DFT results

Formula; Symmetry; System; Method; Remark; Result
LaCuOSe; P4/nmm; F on Se's site; HSE06; -; "(+/-) defect level above the top of the valence band 1.22 eV; (+/-) defect level below the bottom of the conduction band 1.50 eV"
Cu3(TeO3)2I2; C2/m; -; r2SCAN+rVV10; -; net spin moment 0.00 Bohr magnetons per atom
film of perovskite Ti3AlN(110) on cubic BaSnO3(110), lattice match 2; -; -; r2SCAN+rVV10; -; "shortest interatomic distance across the interface 1.87 angstrom; interface dipole -0.741 eV"
Cu2NiSnO4; P2/m; -; r2SCAN+U; -; "elastic shear modulus 50 GPa; tensile modulus 135 GPa"
RhMoNb6; I4/mmm, No. 139; -; r²SCAN; -; density of states at the Fermi level 0.63 per eV per atom
Al4Ir2Co; R-3m, No. 166; -; r²SCAN; -; "N(E_F) including spin-orbit coupling 0.45 per eV per atom; SOC-corrected cohesive energy 5.32 eV per atom"
PCl2; P-1, No. 2; -; vdW-DF-C09; -; average electron effective mass 1.15 mₑ
Nb2Co2InBi; I-42d; -; r²SCAN; -; "hole eff. mass (ab plane) 0.51 mₑ; hole mass parallel to the c-axis 1.8 mₑ"
Mn4GeTe5; R-3m, No. 166; -; r²SCAN; not the ground state; average volume per atom 25.6 Å³ per atom
VNb9O25; I-4, No. 82; -; r²SCAN; -; "occupation n_4d per Nb atom 2.5; VBM-referenced center of mass of the occupied Nb 4d partial DOS -3.69 eV; occupation n_3d per V atom 2.9; VBM-referenced center of mass of the occupied V 3d partial DOS -3.30 eV; occupation n_2p per O atom 4.8; VBM-referenced center of mass of the occupied O 2p partial DOS -2.37 eV"
Ca2PI; R-3m; at 300 K; r2SCAN+rVV10; -; "ω at 50% κ_ph accumulation (100 nm grains) 80 cm-1; ω at 90% κ_ph accumulation (100 nm grains) 247 cm-1"
C14H13AgBF4N5; P-1, No. 2; (010) face, H (out of HF) termination above F, F (out of HF) and H; r2SCAN+rVV10; -; surface energy σ 0.15 J m-2